rubidium lithium calcium fluoride Rb2LiCaF6 (P4/mmm) by HSE06 hybrid DFT -> calculated bandgap Eg for a single spin orientation 9.33 eV
manganese sulfide Mn5S8 (F-43m) by HSE06 hybrid DFT -> calculated bandgap Eg for a single spin orientation 1.89 eV
SrPd3Rh4O12 (Im-3) by HSE06 hybrid DFT -> calculated bandgap Eg for a single spin orientation 2.14 eV
thallium uranium zirconium sulfide Tl3U3ZrS8 (R-3m) by HSE06 hybrid DFT -> calculated bandgap Eg for a single spin orientation 2.29 eV
thallium cobalt technetium oxide TlCoTc2O8 (C2/m) by HSE06 hybrid DFT -> calculated bandgap Eg for a single spin orientation 3.79 eV
sodium vanadium chloride NaV3Cl8 (R-3m) by HSE06 hybrid DFT -> calculated bandgap Eg for a single spin orientation 5.87 eV
manganese chromium selenide Mn3Cr3Se8 (R-3m) by HSE06 hybrid DFT -> calculated bandgap Eg for a single spin orientation 2.95 eV
barium zirconium iridium oxide Ba2ZrIrO6 (Fm-3m) by HSE06 hybrid DFT -> calculated bandgap Eg for a single spin orientation 3.89 eV
TlV2WO8 (C2/m) by HSE06 hybrid DFT -> calculated bandgap Eg for a single spin orientation 3.54 eV
intermetallic ScCoNiSn (F-43m) by HSE06 hybrid DFT -> calculated bandgap Eg for a single spin orientation 0.65 eV
strontium manganese uranium oxide Sr3Mn2UO9 (P-3m1) by HSE06 hybrid DFT -> calculated bandgap Eg for a single spin orientation 3.75 eV
potassium sodium magnesium fluoride K4NaMg3F12 (Im-3m) by HSE06 hybrid DFT -> calculated bandgap Eg for a single spin orientation 9.71 eV
Ag3Zn4F12 (Im-3) by HSE06 hybrid DFT -> calculated bandgap Eg for a single spin orientation 4.43 eV
Ba2Cu2SbO6 (C2/m) by HSE06 hybrid DFT -> calculated bandgap Eg for a single spin orientation 2.83 eV